Q: What does GGA-PBEsol give for K4Li4TeSe3 (space group No. 6)?
A: The unit cell volume is 292.7 Å³ and the number of atoms in the cell is 12.

Task: estimate the vdW-DF2 result for KNbO3 (space group Pm-3m).
Answer: unit cell volume 67.80 Å³ and number of atoms in the cell 5